Compound & Space group & Functional & Result \\
\hline
K$_{2}$Na$_{4}$Fe$_{2}$O$_{5}$ & P4$_{2}$/mnm, No. 136 & r2SCAN+U & Fe–O nearest-neighbor distance 1.84 Å; Na–O nearest-neighbor distance 2.24 Å; K–O nearest-neighbor distance 2.79 Å \\
manganic oxide & C2/c, No. 15 & r2SCAN+U & Mn–O nearest-neighbor distance 1.88 Å \\
C$_{12}$H$_{10}$Cl$_{2}$CsN$_{2}$O$_{4}$ & P$\bar{1}$, No. 2 & r2SCAN+rVV10 & Cs–O nearest-neighbor distance 2.95 Å \\
Rb$_{2}$Zn$_{2}$SnTe$_{4}$ & C2/m, No. 12 & r2SCAN+rVV10 & Zn–Te nearest-neighbor distance 2.58 Å; Sn–Te nearest-neighbor distance 3.17 Å; Rb–Te nearest-neighbor distance 3.69 Å \\
DyFe4Si2 & Pnnm & r2SCAN & Fe–Si nearest-neighbor distance 2.36 Å; nearest-neighbour spacing d(Fe–Fe) 2.41 Å; Dy–Si nearest-neighbor distance 2.89 Å \\
SrCu3O4 & Pm-3n & r2SCAN+U & Cu–O nearest-neighbor distance 2.01 Å; Sr–O nearest-neighbor distance 2.46 Å \\
Rb$_{2}$ScPuS$_{4}$ & P2/m, No. 10 & r2SCAN+rVV10 & Sc–S nearest-neighbor distance 2.63 Å; Pu–S nearest-neighbor distance 2.79 Å; Rb–S nearest-neighbor distance 3.24 Å \\
PrNiGe2 & Cmcm & r2SCAN & Ni–Ge nearest-neighbor distance 2.34 Å; Pr–Ge nearest-neighbor distance 3.18 Å \\
ZnHSe & C2/m & r2SCAN+rVV10 & nearest-neighbour spacing d(H–H) 0.75 Å; Zn–Se nearest-neighbor distance 2.44 Å \\
La$_{2}$AgAu$_{3}$In$_{4}$ & P$\bar{4}$m2, No. 115 & r2SCAN & Au–In nearest-neighbor distance 2.66 Å; Ag–In nearest-neighbor distance 2.74 Å; La–Au nearest-neighbor distance 3.50 Å \\
K$_{3}$AuSn$_{4}$ & Pmmn, No. 59 & r2SCAN & Au–Sn nearest-neighbor distance 2.79 Å; K–Au nearest-neighbor distance 3.36 Å \\
ordered Sr$_{0.5}$Ca$_{0.5}$SbAs & Pm, No. 6 & r2SCAN+rVV10 & nearest-neighbour spacing d(As–As) 2.54 Å; nearest-neighbour spacing d(Sb–Sb) 2.89 Å; Ca–As nearest-neighbor distance 3.17 Å; Sr–As nearest-neighbor distance 3.25 Å \\